{"formula": "V2O5 (vanadium pentoxide)", "sg": "C2/m", "xc": "r2SCAN meta-GGA", "hull distance [meV/atom]": 13, "crystal binding energy relative to isolated atoms [eV/atom]": 5.83, "density [g/cm3]": 3.38, "experiment": "V2O5 (Pmmn): cohesive energy = 5.68 eV per atom (atomization enthalpy at 298 K, from measured heats, thermochemical cycle); V2O5 (orthorhombic, Pmmn): density = 3.35 g/cm³"}
{"formula": "VZnAgO4", "sg": "I-4", "xc": "r2SCAN meta-GGA", "remark": "signs depend on the cell's orientation", "piezoelectric stress constant (e14) [C m⁻²]": -0.14, "piezoelectric stress constant (e15) [C m⁻²]": 0.02, "piezoelectric stress constant (e31) [C m⁻²]": 0.11, "piezoelectric stress constant (e36) [C m⁻²]": -0.39}
{"formula": "Mg6SiO8", "sg": "Fm-3m", "case": "(311) slab", "xc": "r2SCAN meta-GGA", "remark": "may be polar", "surface energy [J/m2]": 2.23}
{"formula": "Rh2Sc7Se2", "sg": "Imm2", "xc": "r2SCAN meta-GGA", "maximum ρλ over the transport axes [×10⁻¹⁶ Ω m²]": 69.9}
{"formula": "KPO2NH", "sg": "R-3", "case": "N 1s core level", "xc": "HSE06 hybrid DFT", "BE relative to the VBM [eV]": 395.52}
{"formula": "SnBi2O5", "sg": "Pnma", "xc": "r2SCAN meta-GGA", "calculated VBM–CBM gap [eV]": 1.86}
{"formula": "CsNbSe3", "sg": "Cmc21", "xc": "r2SCAN+rVV10", "hole effective mass along b [mₑ]": 0.81, "m*h,∥c [mₑ]": 0.81, "hole effective mass along a [mₑ]": 0.88}
{"formula": "InAl5As5Sb", "sg": "Cm", "case": "on the lattice of InAl5P5Sb", "xc": "DFT (PBEsol)", "calculated VBM–CBM gap [eV]": 0.74}